DFT results

We ran r2SCAN meta-GGA on Ag4ZrF10 [I4/m, tetragonal] and found that its m(Ag) is 0.34 Bohr magnetons. We ran r2SCAN meta-GGA on La2Ni3OsSi4 [P-4m2] and found that its average Bader volume of La is 19.6 Å³, its average Bader volume of Ni is 14.5 Å³, its average Bader volume of Os is 22.7 Å³ and its average Bader volume of Si is 14.7 Å³. When CdZnIn4O8 [R3m, rhombohedral] is calculated with r2SCAN meta-GGA, the E_hull is 50 meV/atom, the cohesive energy is 4.18 eV/atom and the mass per unit volume is 6.84 g/cm^3. When La2Pd3AgGe4 [P-4m2, tetragonal] is calculated with r2SCAN meta-GGA, the partial DOS of La 5d states at E_F per eV and La atom is 0.57, the partial DOS of La 4f states at E_F per eV and La atom is 0.095, the partial DOS of Pd 4d states at E_F per eV and Pd atom is 0.25, the partial DOS of Ag 4d states at E_F per eV and Ag atom is 0.090, the partial DOS of Ge 4s states at E_F per eV and Ge atom is 0.054 and the partial DOS of Ge 4p states at E_F per eV and Ge atom is 0.41. When Ca2IrGa [R3m, rhombohedral] is calculated with r2SCAN+rVV10, the ε_2 at 3 eV excluding the intraband (Drude) term is 5.8 and the ε_2 at 5 eV excluding the intraband (Drude) term is 3.1. When Pt2PdSn [P4/mmm, tetragonal] is calculated with r2SCAN meta-GGA, the average volume per atom is 16.2 A^3/atom. Measurements on CaSiO3 (phase not stated) find a density of 2.92 g/cm³. We ran PBE0 on pseudowollastonite (CaSiO3) [C2/c] and found that its theoretical smallest direct band-gap energy E_g,dir is 7.27 eV, its mass per unit volume is 2.90 g/cm^3 and its energy relative to competing phases is 19 meV/atom. We ran r2SCAN meta-GGA on Mg2Cu6Al5 [Pm-3, cubic] and found that its bare conduction-electron plasma energy E_p is 4.25 eV, its lowest plasmon energy ħω_pl is 15.95 eV, its solar absorptance of an opaque sample is 33 %, its daylight transmission at 10 nm thickness is 13 % and its mean imaginary part of the interband dielectric function from 800 to 2500 nm is 48. We ran r2SCAN meta-GGA on Sc5SnSe4 [I4/m, tetragonal] and found that its density of states at the Fermi level is 0.48 per eV per atom. When Ti2Ga3Al [Cmmm, orthorhombic] is calculated with r2SCAN meta-GGA, the elastic stiffness C11 is 224 GPa, the elastic stiffness C12 is 65.4 GPa, the elastic stiffness C13 is 79.4 GPa, the elastic stiffness C22 is 215 GPa, the elastic stiffness C23 is 62.7 GPa and the elastic stiffness C33 is 204 GPa. When Cd vacancy in Cd4Te3Se [P-43m] (in the growth that favours it most) is calculated with r2SCAN+rVV10 with HSE06 band edges, the formation energy at the VBM for charge state +3 is 2.12 eV, the formation energy at the VBM for charge state +2 is 1.68 eV, the formation energy at the VBM for charge state +1 is 2.30 eV, the formation energy at the VBM for charge state 0 is 1.98 eV, the formation energy at the VBM for charge state -1 is 2.19 eV and the formation energy at the VBM for charge state -2 is 2.88 eV. When hexagonal zirconium monoxide (+5.4% shear strain between [0001] and [1-100]) is calculated with PET-OMat-S (machine-learned potential), the energy difference ΔE with respect to the unstrained lattice is 17.15 meV/atom and the stress in shear is 7.601 GPa. We ran HSE06 hybrid DFT on Y6WO12 [R-3] (-2.4% uniaxial strain along [0001]) and found that its theoretical minimum vertical band gap is 4.743 eV, its energy difference ΔE with respect to the unstrained lattice is 5.722 meV/atom and its σ (uniaxial, tension positive) is -5.796 GPa. When Li on Zn's site in K3Zn2F7 [I4/mmm] is calculated with r2SCAN with HSE06 band edges (remark: further charges may be stable), the zero-phonon line for electron capture in charge state 0 is 4.99 eV, the lattice reorganization energy λ (e⁻ capture, initial q = 0) is 1.56 eV, the mean phonon energy E_ph for capture of an electron by the 0 charge state is 62 meV, the Huang–Rhys factor S (lower bound, electron capture, q = 0) is 25.2, the classical barrier for nonradiative electron capture in the 0 charge state is 1.88 eV and the luminescence band maximum for radiative capture of an electron by the defect with charge 0 is 3.42 eV. When WMo3S8 [P-6m2, hexagonal] is calculated with r2SCAN meta-GGA, the Fröhlich-model mass m* of valence-band holes is 1.1 m_e and the electron Fröhlich mass is 0.69 m_e. When S_F in Ag2Zr(SeO3)2F2 [Cmce, orthorhombic] (site 8f at 0 0.09 0.12) is calculated with r2SCAN with HSE06 band edges (remark: further charges may be stable), the emission FWHM at 300 K for electron capture in charge state 0 is 0.49 eV. When Ba4P2O [I4/mmm] is calculated with r2SCAN+rVV10, the energy separation between the two highest valence bands is 0.00 eV. We ran r2SCAN meta-GGA on LaCo2B2N [I4/mmm] and found that its ε_2 at 3 eV excluding the intraband (Drude) term is 14 and its ε_2 at 5 eV excluding the intraband (Drude) term is 5.5. We ran r2SCAN with HSE06 band edges on crystalline Mo3VN4 on amorphous ZrO2 with 7 O/nm² between them (remark: a learned potential made the glass; doubtful) and found that its hole barrier height is 3.70 eV. When Ca2YPt3 [Cmmm, orthorhombic] is calculated with r2SCAN meta-GGA (remark: metallic, and in good metals electrons carry most of the heat), the bulk-to-shear modulus ratio is 2.36, the longitudinal elastic wave velocity (v_l) is 3.65 km s⁻¹, the transverse elastic wave velocity v_t is 1.90 km s⁻¹, the average sound speed v_avg is 2.12 km s⁻¹, the θ_D is 229 K and the minimum lattice thermal conductivity κ_min is 0.54 W/m-K. We ran OFR2 on IrPdSi2 [Pmc2_1, orthorhombic] (remark: doubtful: it includes the strain energy of another functional's geometry) and found that its formation energy from the elements is -0.65 eV/atom. When BiGa2Se4 [P4/nnc, tetragonal] is calculated with r2SCAN+rVV10, the formation energy from the elements is -0.63 eV/atom. When TiV2Al4 [I4/mmm, tetragonal] is calculated with r2SCAN meta-GGA, the 3d-projected electron count per Ti site in the occupied bands is 2.9, the mean energy of the filled titanium 3d states measured from the Fermi level is -1.39 eV, the 3d-projected electron count per V site in the occupied bands is 4.0, the mean energy of the filled vanadium 3d states measured from the Fermi level is -1.57 eV, the 3p-projected electron count per Al site in the occupied bands is 2.4 and the mean energy of the filled aluminum 3p states measured from the Fermi level is -3.28 eV. When AlB2N3 [Imm2, orthorhombic] (at 6 GPa) is calculated with DFT (PBEsol) (remark: without LO-TO splitting), the highest phonon wavenumber at q = 0 (without LO–TO splitting) is 966 cm⁻¹.